- ordered GeTe<sub>0.75</sub>Se<sub>0.25</sub> (P2/c): r²SCAN+rVV10 mass per unit volume 6.04 g/cm3
- VPd6Al (P4/mmm): DFT (r2SCAN) mean atoms-in-molecules (AIM) basin volume for V 10.0 Å3, mean atoms-in-molecules (AIM) basin volume for Pd 16.4 Å3, mean atoms-in-molecules (AIM) basin volume for Al 7.5 Å3
- RbTlCdS<sub>3</sub> (Cc): r²SCAN+rVV10 mass per unit volume 4.83 g/cm3, signed distance to the hull of all other phases (positive above) -6 meV per atom, cohesive energy 3.09 eV per atom
- Ca<sub>2</sub>GaSi (Amm2): DFT (r2SCAN) N(E<sub>F</sub>) 0.28 per eV per atom
- rutile titanium dioxide (P4<sub>2</sub>/mnm): DFT (r2SCAN) theoretical lowest direct bandgap 2.22 eV; vs experiment: smallest direct gap 3.2 eV (rutile)
- La3Pt4Ge2 (C2/m): DFT (r2SCAN) stiffness coefficient c<sub>44</sub> 25.6 GPa, stiffness coefficient c<sub>55</sub> 37.2 GPa, stiffness coefficient c<sub>66</sub> 24.0 GPa, stiffness coefficient c<sub>15</sub> -13.6 GPa, stiffness coefficient c<sub>25</sub> -28.6 GPa, stiffness coefficient c<sub>35</sub> -16.0 GPa
- cubic indium arsenide (F-43m), holes: r²SCAN+SOC (remark: The undoped crystal's own electrons and holes change the coefficient by 10 μV/K or more up to 10¹⁹ per cm³ at 300 K, up to 10¹⁹ at 600 K and up to 10²⁰ at 900 K, and the second set's often at heavier doping and lower temperature too. Those values, of which some even have their sign reversed, hang on the gap, and on giving electrons and holes the same relaxation time. r2SCAN usually makes a gap too narrow. HSE06 gives these bands a gap of 0.32 eV) S at carrier concentration 1e+18 cm⁻³ and T = 900 K -58 uV/K, S at carrier concentration 1e+19 cm⁻³ and T = 900 K 93 uV/K, S at carrier concentration 1e+20 cm⁻³ and T = 900 K 236 uV/K, S at carrier concentration 1e+21 cm⁻³ and T = 900 K 111 uV/K
- IrAsSe (Pca2<sub>1</sub>): DFT (r2SCAN) Ir RMS displacement per axis at 0 K 0.025 Å, As RMS displacement per axis at 0 K 0.033 Å, Se RMS displacement per axis at 0 K 0.033 Å
- EuOsRhSi<sub>2</sub> (I-4m2): DFT (r2SCAN) EFG tensor eigenvalue V<sub>zz</sub> for Si -2.43 ×10²¹ V/m², η<sub>Q</sub>(Si) 0.94
- Pd4Cu3Al2 (I4/mmm), (219) surface: DFT-PBEsol vacuum work function 4.62 eV
- NdOF (Pnma): r²SCAN+rVV10 B<sub>0</sub> 135 GPa
- zinc-blende gallium arsenide, substitutional S on the As site adjacent to substitutional Be on the Ga site: hybrid DFT (HSE06) (remark: shallow levels aren't counted) charge state stable across the entire band gap 0 e
- DyNiSb (F-43m): hybrid DFT (HSE06) S<sub>undoped</sub>(300 K) with DOS scattering 658 uV/K, S<sub>undoped</sub>(600 K) with DOS scattering 336 uV/K, S<sub>undoped</sub>(900 K) with DOS scattering 223 uV/K
- ordered Mg<sub>0.5</sub>Zn<sub>0.5</sub> (Cmmm): DFT (r2SCAN) hyperbolic window width 0.00 eV, mean interband ε″ (800–2500 nm) 66
- V<sub>2</sub>WS<sub>6</sub> (C2/m): r²SCAN+rVV10 EFG tensor eigenvalue V<sub>zz</sub> for V -4.42 ×10²¹ V/m², η<sub>Q</sub>(V) 0.26, unsigned quadrupole coupling constant (QCC) of V 5.56 MHz, highest pure quadrupole resonance frequency of vanadium 1.18 MHz, EFG tensor eigenvalue V<sub>zz</sub> for W -22.3 ×10²¹ V/m², η<sub>Q</sub>(W) 0.36
- AuRhSe<sub>4</sub> (P2/m): DFT (r2SCAN) B<sub>0</sub> 51 GPa
- Co4Al3Ge (Pmmm), (010) surface, ending in Co2AlGe over Co2Al2 and, on the other side, ending in Co2Al2 over Co2AlGe: DFT (r2SCAN) averaged surface energy E<sub>surf</sub> 1.95 J m⁻², mean tensile surface stress averaged over in-plane directions 3.0 N/m
- MnCo<sub>2</sub>PtN (P4/mmm): DFT (r2SCAN) stiffness coefficient c<sub>11</sub> 373 GPa, stiffness coefficient c<sub>12</sub> 173 GPa, stiffness coefficient c<sub>13</sub> 123 GPa, stiffness coefficient c<sub>33</sub> 324 GPa, stiffness coefficient c<sub>44</sub> 88.0 GPa, stiffness coefficient c<sub>66</sub> 111 GPa
- RbAuI<sub>3</sub> (C2/m): r²SCAN+rVV10 vibrational Helmholtz free energy at 50 K 10 meV per atom, vibrational Helmholtz free energy at 100 K -3 meV per atom, vibrational Helmholtz free energy at 200 K -44 meV per atom, vibrational Helmholtz free energy at 298 K -98 meV per atom, vibrational Helmholtz free energy at 600 K -306 meV per atom, vibrational Helmholtz free energy at 1000 K -642 meV per atom
- Sc<sub>2</sub>O<sub>3</sub> (110)–Hf (0001) interface: r²SCAN+rVV10 metal–substrate distance 1.18 Å
- SrLa<sub>2</sub>PtO<sub>5</sub> (P4/mbm), O monovacancy, 2b (0, 0, 0.5): r²SCAN with HSE06 band edges (remark: further charges may be stable; The perfect crystal gains by a distortion that a defect or a carrier set off in another calculation, so it is probably unstable at 0 K, and these numbers are for the undistorted form) ε(0/+2) − E<sub>v</sub> 1.52 eV, E<sub>c</sub> − ε(0/+2) 2.31 eV
- VGaF<sub>3</sub> (Pm-3m): SevenNet-l3i5 (machine-learned potential) atomic volume 15.2 A^3/atom
- pyrite-type SiN<sub>2</sub>, holes: HSE06+SOC S at carrier concentration 1e+18 cm⁻³ and T = 900 K 772 uV/K, S at carrier concentration 1e+19 cm⁻³ and T = 900 K 574 uV/K, S at carrier concentration 1e+20 cm⁻³ and T = 900 K 376 uV/K, S at carrier concentration 1e+21 cm⁻³ and T = 900 K 182 uV/K
- Ta<sub>5</sub>Nb (Cmmm): DFT (r2SCAN) atomic volume 18.1 A^3/atom
- amorphous Sr<sub>21.4</sub>Si<sub>14.8</sub>Ta<sub>4.9</sub>O<sub>50.1</sub>N<sub>8.8</sub>: DFT (r2SCAN) (remark: a learned potential made the glass) E<sub>form</sub> -2.857 eV per atom
- LuCuO<sub>2</sub> (R-3m), temperature: 300: hybrid DFT (HSE06) phonon thermal conductivity along c at 300 K from Boltzmann transport calculations with the HSE06 hybrid functional 34.63 W/mK
- K2Ti8O17 (C2/m), (100) surface: r²SCAN+U surface energy γ 0.56 J m⁻²
- ordered PbS<sub>0.25</sub>Se<sub>0.25</sub>Te<sub>0.5</sub> (Imma), +3% shear, axes [010] and [001]: DFT (r2SCAN) direction-averaged hole mass m<sub>h</sub> (harmonic mean) 0.134 mₑ, ΔE vs. the undeformed cell 1.501 meV per atom, shear component of the stress tensor 0.511 GPa
- Ba2NBr (R-3m): r²SCAN+rVV10 and r²SCAN centre of the most intense infrared absorption band 145 1/cm, highest infrared intensity among the vibrational modes 2070 km/mol, total intensity of the IR-active modes 2939 km/mol, highest polar LO phonon frequency 411 1/cm
- YAuSe2 (Pmn21): r²SCAN and r²SCAN+rVV10 (remark: signs depend on the cell's orientation) lattice contribution to the linear electro-optic coefficient r<sub>23</sub> -1.67 pm/V, lattice contribution to the linear electro-optic coefficient r<sub>42</sub> -0.77 pm/V, lattice contribution to the linear electro-optic coefficient r<sub>13</sub> -0.80 pm/V, lattice contribution to the linear electro-optic coefficient r<sub>33</sub> -0.59 pm/V, lattice contribution to the linear electro-optic coefficient r<sub>51</sub> -0.40 pm/V
- MnFeZn<sub>6</sub> (P4/mmm): DFT (r2SCAN) stiffness coefficient c<sub>11</sub> 184 GPa, stiffness coefficient c<sub>12</sub> 40.0 GPa, stiffness coefficient c<sub>13</sub> 94.3 GPa, stiffness coefficient c<sub>33</sub> 140 GPa, stiffness coefficient c<sub>44</sub> 78.4 GPa, stiffness coefficient c<sub>66</sub> 40.3 GPa
- Nb4SnGeC2 (P-6m2): DFT (r2SCAN) B<sub>0</sub> 184 GPa